DFT results

According to r²SCAN, intermetallic EuHg2 in P6/mmm (remark: metallic, and in good metals electrons carry most of the heat) has a B/G of 2.50, a longitudinal speed of sound of 2.37 km/s, a S-wave velocity V_S of 1.21 km/s, a Debye-averaged speed of sound of 1.36 km/s, a Θ_D of 135 K and a κ_min of 0.30 W m⁻¹ K⁻¹.
At the r2SCAN+rVV10 level, a random alloy of In0.625Mo0.375P in F-43m (remark: The cell didn't keep the structure that is given, since its atoms lie 0.42 Å (rms) from their sites, so its values are those of a distorted form) shows an enthalpy of formation of -0.1 eV atom⁻¹.
According to PET-OMat-S (machine-learned potential), Hf2TaNbC4 in I4/mmm has a minimum optical phonon frequency ω_min at the Γ point (imaginary modes negative) of 151.6 cm⁻¹.
At the r²SCAN level, La2MnPd4As3 (lanthanum manganese palladium arsenide) in P-4m2 shows a maximum local spin magnetic moment μ_spin within a sphere of 4.11 μ_B.